We ran r2SCAN+U+rVV10 on Hg₃MnO₂F₆ (P3̄m1, no. 164) and found that its mean Bader charge (Hg) is 1.18 e, its mean Bader charge (Mn) is 2.27 e, its mean Bader charge (O) is -0.90 e and its mean Bader charge (F) is -0.67 e.
When KP₃O₈ (P3̄, no. 147) is calculated with r2SCAN, the mean Bader charge (K) is 0.91 e, the mean Bader charge (P) is 3.89 e and the mean Bader charge (O) is -1.57 e.
When C₁₇H₁₅NO₃ (P1̄, no. 2) is calculated with r2SCAN+rVV10, the mean Bader charge (C) is 0.21 e, the mean Bader charge (H) is 0.08 e, the mean Bader charge (O) is -1.17 e and the mean Bader charge (N) is -1.28 e.
When NaIn2AlCl6 (P-3m1) is calculated with r2SCAN+rVV10, the mean Bader charge (Na) is 0.88 e, the mean Bader charge (In) is 0.82 e, the mean Bader charge (Al) is 2.47 e and the mean Bader charge (Cl) is -0.83 e.
We ran r2SCAN on Rb2ZrSi3O9 (P63/m) and found that its mean Bader charge (Rb) is 0.89 e, its mean Bader charge (Zr) is 2.80 e, its mean Bader charge (Si) is 3.33 e and its mean Bader charge (O) is -1.62 e.
When Zr₅NbFe₄ (P4/mmm, no. 123) is calculated with r2SCAN, the mean Bader charge (Zr) is 1.13 e, the mean Bader charge (Nb) is -0.68 e and the mean Bader charge (Fe) is -1.25 e.
We ran r2SCAN on Sr3MoO6 (C2/m) and found that its mean Bader charge (Sr) is 1.62 e, its mean Bader charge (Mo) is 2.90 e and its mean Bader charge (O) is -1.29 e.
We ran r2SCAN+U on Bi₂NiTiO₆ (P2₁/c, no. 14) and found that its mean Bader charge (Bi) is 1.98 e, its mean Bader charge (Ni) is 1.34 e, its mean Bader charge (Ti) is 2.35 e and its mean Bader charge (O) is -1.28 e.
When La₆NiIr₃ (P2₁/m, no. 11) is calculated with r2SCAN, the mean Bader charge (La) is 1.23 e, the mean Bader charge (Ni) is -1.43 e and the mean Bader charge (Ir) is -1.99 e.
When Nb₄FeBi₂ (I4/mcm, no. 140) is calculated with r2SCAN, the mean Bader charge (Nb) is 0.62 e, the mean Bader charge (Fe) is -0.78 e and the mean Bader charge (Bi) is -0.85 e.
We ran r2SCAN on CeRh₄B₄ (P4₂/nmc, no. 137) and found that its mean Bader charge (Ce) is 1.66 e, its mean Bader charge (Rh) is -0.28 e and its mean Bader charge (B) is -0.13 e.
When Te₂O₃F₃ (R3̄, no. 148) is calculated with r2SCAN+rVV10, the mean Bader charge (Te) is 2.84 e, the mean Bader charge (O) is -1.18 e and the mean Bader charge (F) is -0.71 e.
We ran r2SCAN on PdCuSb₂ (P3̄m1, no. 164) and found that its mean Bader charge (Pd) is -0.50 e, its mean Bader charge (Cu) is 0.06 e and its mean Bader charge (Sb) is 0.22 e.
When MgZn₄Bi (F4̄3m, no. 216) is calculated with r2SCAN, the mean Bader charge (Mg) is 1.53 e, the mean Bader charge (Zn) is -0.30 e and the mean Bader charge (Bi) is -0.31 e.
We ran r2SCAN+U on Sr₆Co₄O₁₃ (C2/m, no. 12) and found that its mean Bader charge (Sr) is 1.60 e, its mean Bader charge (Co) is 1.66 e and its mean Bader charge (O) is -1.25 e.
When CaIn₂SnO₆ (R3, no. 146) is calculated with r2SCAN, the mean Bader charge (Ca) is 1.60 e, the mean Bader charge (In) is 1.94 e, the mean Bader charge (Sn) is 2.53 e and the mean Bader charge (O) is -1.33 e.